First-principles data

Within LAK, Cu2Al in I4/mmm is found to have a volume per atom of 12.8 Å³ per atom.

amorphous Fe–Zr–Si–B (62 at.% Fe, 10 at.% Zr, 20 at.% Si and 8 at.% B) was studied in DFT-r2SCAN (remark: a learned potential made the glass), where its harmonic heat capacity at 500 K equals 0.473 J/g·K and its harmonic heat capacity at 600 K equals 0.480 J/g·K.

Within DFT-r2SCAN, Na5Ca2 in I4/mmm is found to have a modulus of rigidity (G) of 4 GPa and a Young modulus of 10 GPa.

Within DFT-r2SCAN, Zr3Ag2In4 in C2/m is found to have an unscreened Drude plasma energy of 3.02 eV, a lowest of the three principal unscreened plasma energies of 2.15 eV, a first (lowest) plasmon energy of 13.33 eV, a solar absorptivity of the opaque material of 48 %, a T_vis of a 10 nm film of 30 % and a width of the photon-energy range with hyperbolic dispersion of 0.00 eV.

The (101) surface of Sr5Ca in P4/mmm (13.2 Å film) was studied in DFT-r2SCAN, where its work function φ equals 2.51 eV.

Ce(SH)2Cl in P2_1/m was studied in DFT-r2SCAN, where its energy above the hull (EAH) equals 0.0 meV per atom, its E_coh equals 4.01 eV/atom and its density ρ equals 3.48 g/cm3.

Within DFT-r2SCAN, BaAgInF6 in P312 is found to have an electron effective mass mn* (density of states) of 0.59 m_0, a conduction-band effective DOS at room temperature of 1.1e+19 per cm³, an energy difference between the first and second conduction bands of 3.65 eV, a density of states effective mass of holes of 45 m_0, an effective density of states for holes at room temperature of 7.6e+21 per cm³ and an energy offset between the first and second valence bands of 0.00 eV.

Within DFT-PBEsol, Cu2MgGeS2Te2 in Fmm2 (same cell size and shape as Cu2CdGeS2Te2) (remark: without LO-TO splitting) is found to have an ω_max(Γ) of 305 1/cm.

Within DFT-r2SCAN, Zr4Fe2In5 in P2/m is found to have an elastic constant C44 of 64.4 GPa, an elastic constant C55 of 48.1 GPa, an elastic constant C66 of 69.2 GPa, an elastic constant C15 of -13.4 GPa, an elastic constant C25 of 0.3 GPa and an elastic constant C35 of 10.5 GPa.

CCl3F3Si in C2/m was studied in HSE06+D3, where its calculated band gap equals 7.86 eV.

Within DD-r2SCANH with spin-orbit coupling, Al2GeSiAs2O12 in Cmm2 is found to have a calculated band gap of 5.70 eV.

LuSeAt in Pmmn was studied in DFT-HSE06, where its calculated band gap equals 2.70 eV.